rhombohedral CuGdO₂ (space group R-3m) by Meep, on r2SCAN+U with the gap of HSE06 => extinction ratio of the wire-grid polarizer at 365 nm 0.1 dB, wire-grid pass-axis transmission (365 nm) 96 %